Computed values

crystal; symmetry; functional; remark; result
TlUO3; Pm-3m; r²SCAN+U; -; "energy above the ground-state hull 0.0 meV per atom; ρ 10.01 g/cm^3"
Ba6Ti2Nb10Si8O51; P1; r2SCAN meta-GGA; -; "energy above the ground-state hull 4 meV per atom; cohesion energy 6.61 eV atom⁻¹; ρ 4.37 g/cm^3"
K5Co2O6; C2/c; r²SCAN+U; -; "energy above the ground-state hull 2 meV per atom; ρ 2.85 g/cm^3"
KHg(OCN)3; Pnma; r2SCAN meta-GGA; -; "energy above the ground-state hull 191 meV per atom; cohesion energy 4.91 eV atom⁻¹; ρ 3.38 g/cm^3; formation enthalpy with spin-orbit coupling -0.629 eV atom⁻¹"
C16H16N2O4; P-1; r²SCAN+rVV10; -; "energy above the ground-state hull 163 meV per atom; cohesion energy 5.05 eV atom⁻¹; ρ 1.52 g/cm^3"
Rb2CuSbCl6; Fm-3m; r²SCAN+rVV10; -; "energy above the ground-state hull 19 meV per atom; cohesion energy 3.16 eV atom⁻¹; ρ 3.54 g/cm^3; formation enthalpy with spin-orbit coupling -1.506 eV atom⁻¹"
CsAgH2I4; I222; r²SCAN+rVV10; -; "energy above the ground-state hull 46 meV per atom; cohesion energy 2.30 eV atom⁻¹; ρ 4.40 g/cm^3; formation enthalpy with spin-orbit coupling -0.487 eV atom⁻¹"
Rb2WBr2Cl4; I4/mmm; r²SCAN+U+rVV10; -; "energy above the ground-state hull 0.0 meV per atom; ρ 4.18 g/cm^3"
KYPo2; R-3m; r²SCAN+rVV10; -; "energy above the ground-state hull 0.0 meV per atom; cohesion energy 3.92 eV atom⁻¹; ρ 6.07 g/cm^3; formation enthalpy with spin-orbit coupling -1.278 eV atom⁻¹"
C12H15N2O4Re; P-1; r²SCAN+rVV10; -; "energy above the ground-state hull 152 meV per atom; cohesion energy 4.93 eV atom⁻¹; ρ 2.24 g/cm^3; formation enthalpy with spin-orbit coupling -0.326 eV atom⁻¹"
Cs3(B12H12)Br; R-3m; r2SCAN meta-GGA; -; "energy above the ground-state hull 0.0 meV per atom; cohesion energy 4.32 eV atom⁻¹; ρ 2.74 g/cm^3"
Li2MgGeCl6; R3; r2SCAN meta-GGA; -; "energy above the ground-state hull 53 meV per atom; cohesion energy 3.36 eV atom⁻¹; ρ 2.55 g/cm^3"
Ag3InZrTe4; P-43m; r²SCAN+rVV10; -; "energy above the ground-state hull 177 meV per atom; cohesion energy 3.45 eV atom⁻¹; ρ 5.66 g/cm^3; formation enthalpy with spin-orbit coupling -0.312 eV atom⁻¹"
CsSnI2Br perovskite; P4/mmm; r²SCAN+rVV10; -; "energy above the ground-state hull 25 meV per atom; cohesion energy 2.87 eV atom⁻¹; ρ 4.43 g/cm^3; formation enthalpy with spin-orbit coupling -1.127 eV atom⁻¹"
PbTaF7; P21/m; r2SCAN meta-GGA; -; "energy above the ground-state hull 0.0 meV per atom; cohesion energy 5.13 eV atom⁻¹; ρ 7.12 g/cm^3; formation enthalpy with spin-orbit coupling -3.199 eV atom⁻¹"
Fr2PCl5; I4mm; r²SCAN+rVV10; -; "energy above the ground-state hull 34 meV per atom; ρ 3.96 g/cm^3; formation enthalpy with spin-orbit coupling -1.547 eV atom⁻¹"
Fe2SnCl6; C2/m; r²SCAN+U; -; "energy above the ground-state hull 27 meV per atom; ρ 3.34 g/cm^3; formation enthalpy with spin-orbit coupling -1.151 eV atom⁻¹"
K2IrH7; C2/c; r2SCAN meta-GGA; -; "energy above the ground-state hull 40 meV per atom; cohesion energy 2.88 eV atom⁻¹; ρ 3.38 g/cm^3; formation enthalpy with spin-orbit coupling -0.366 eV atom⁻¹"
SrCaMnS3; Pnma; r2SCAN meta-GGA; -; "energy above the ground-state hull 63 meV per atom; cohesion energy 4.61 eV atom⁻¹; ρ 3.39 g/cm^3"
Rb3FeS3; Cmce; r²SCAN+rVV10; -; "energy above the ground-state hull 0.0 meV per atom; cohesion energy 3.57 eV atom⁻¹; ρ 3.25 g/cm^3"
Na3Er3ZrS8; R-3m; r2SCAN meta-GGA; 4f levels left out; "energy above the ground-state hull 0.0 meV per atom; ρ 4.38 g/cm^3"
calcium fluorotitanate (CaTiF6); C2/m; r2SCAN meta-GGA; -; "energy above the ground-state hull 0.0 meV per atom; cohesion energy 5.42 eV atom⁻¹; ρ 2.47 g/cm^3"
Sr2MnHfO6; I4/m; r²SCAN+U; -; "energy above the ground-state hull 0.0 meV per atom; ρ 6.83 g/cm^3; formation enthalpy with spin-orbit coupling -3.147 eV atom⁻¹"
LiBaBO3; P21/c; r2SCAN meta-GGA; -; "energy above the ground-state hull 0.0 meV per atom; cohesion energy 5.89 eV atom⁻¹; ρ 4.46 g/cm^3"